First-principles data

Ir<sub>2</sub>Ni<sub>4</sub>Sr<sub>3</sub> (C2/m) by DFT-r2SCAN -> net moment 0.00 μB/atom
BeO<sub>6</sub>V<sub>2</sub> (C2) by r2SCAN+U (remark: the magnetic order is undecided) -> net moment 0.00 μB/atom
La<sub>2</sub>SnZn<sub>3</sub> (Fmmm) by DFT-r2SCAN -> net moment 0.14 μB/atom
Sn<sub>2</sub>V (Fddd) by DFT-r2SCAN -> net moment 0.00 μB/atom
O<sub>10</sub>Pu<sub>4</sub>U (I4/m) by r2SCAN+U -> net moment 1.20 μB/atom
ordered Sn<sub>0.5</sub>Si<sub>0.5</sub>O<sub>2</sub> (P2<sub>1</sub>) by DFT-r2SCAN -> net moment 0.00 μB/atom
B<sub>2</sub>CoGaO<sub>6</sub> (R-3), spins alternating (10-10) planes by DFT-HSE06 -> net moment 0.00 μB/atom
TaMoCo5Pt (P1) by DFT-PBEsol -> net moment 0.22 μB/atom
NiO<sub>3</sub>Zr (R-3) by PBEsol+SOC -> net moment 0.40 μB/atom
PtTe<sub>12</sub>V<sub>5</sub> (Cm) by r2SCAN+rVV10 -> net moment 0.42 μB/atom
BaSr5As3 (Cmmm) by DFT-r2SCAN -> net moment 0.00 μB/atom
Ca<sub>2</sub>Mo<sub>2</sub>O<sub>12</sub>Rb<sub>3</sub>V (C2/c) by DFT-r2SCAN -> net moment 0.00 μB/atom
Au<sub>3</sub>P<sub>3</sub>V<sub>2</sub> (P2<sub>1</sub>/m) by r2SCAN+rVV10 -> net moment 0.00 μB/atom
Cu<sub>16</sub>Fe<sub>7</sub>Se<sub>32</sub>Sn<sub>8</sub>Zn (I-42m) by DFT-r2SCAN -> net moment 0.00 μB/atom
As<sub>2</sub>MnRb<sub>2</sub> (Ibam) by DFT-r2SCAN (remark: the magnetic order is undecided) -> net moment 0.60 μB/atom
GeN<sub>2</sub>TeYZr<sub>5</sub> (Pmmn) by DFT-r2SCAN -> net moment 0.00 μB/atom